Task: estimate the hybrid DFT (HSE06) result for cerium uranium selenide (Ce₂USe₅) (Pnma).
Answer: theoretical smallest direct band-gap energy E_g,dir 1.33 eV

Task: estimate the DFT (PBEsol) result for intermetallic IrNi₅ (Cmmm) (biaxial ε_∥ = -2.25%, (010) plane).
Answer: total magnetic moment per atom 0.50 Bohr magnetons per atom

Q: What does r²SCAN+rVV10 give for ScHSe (P-6m2)?
A: The density ρ is 5.03 g/cc, the energy above the lowest-energy combination of other phases is -74 meV/atom and the atomisation energy per atom is 4.54 eV/atom.

Task: estimate the r²SCAN+rVV10 result for a trigonal HfS₂ (0001)/rhombohedral BaSnF₆ (11-20) stack.
Answer: W_sep 0.216 J/m2, shortest distance across the interface 2.94 Å and interface dipole potential step ΔV -0.192 eV